Simulation summary

Crystal; Symmetry; Case; Method; γ [mJ/(mol K²)]
Ir2CoAl; P3m1; (11-20) slab, 5.4 Å film; PBEsol+DMFT; 31.808